Computed values

| compound | symmetry | case | functional | remark | result |
|---|---|---|---|---|---|
| Am₂MoN₄ | No. 70 | - | r2SCAN meta-GGA | - | occupation n_2p per N atom 3.9; DOS-weighted average of E − E_F over occupied N 2p states -3.33 eV |
| La₂SiO₅ | No. 15 | point defect Cl_O, Wyckoff 4e, fractional coordinates (0, 0.25, 0.25), defect formation energy minimized over allowed chemical potentials | r2SCAN with HSE06 band edges | further charges may be stable | ΔE_f(q = +1) with the Fermi energy at the VBM -2.33 eV |